Computed values

Q: What does r²SCAN+rVV10 give for KPrTe2 (space group R-3m)?
A: The bulk modulus is 30 GPa.

Q: What does PBEsol give for orthorhombic Fe-Bi compound FeBi₂ (space group Pnnm) (remark: doubtful: it relaxed to a cell whose proportions differ from the given one's by over 8%)?
A: The bulk modulus is 76 GPa.

Q: What does r²SCAN give for rhombohedral NiWF₆ (nickel tungsten fluoride) (space group R-3)?
A: The bulk modulus is 37 GPa.

Q: What does r²SCAN+U give for CaSnF6 (space group R-3)?
A: The bulk modulus is 7 GPa.

Task: estimate the r²SCAN result for AgZnGaS3 (space group Cm).
Answer: bulk modulus 71 GPa

Task: estimate the r²SCAN result for orthorhombic Y₃RhC₄ (yttrium rhodium carbide) (space group Immm).
Answer: bulk modulus 155 GPa

Task: estimate the r²SCAN result for cubic Th-Cd compound Th₆Cd₂₃ (space group Fm-3m).
Answer: bulk modulus 72 GPa

Task: estimate the r²SCAN result for monoclinic Sr₂LaGa₁₁O₂₀ (strontium lanthanum gallium oxide) (space group Cm).
Answer: bulk modulus 117 GPa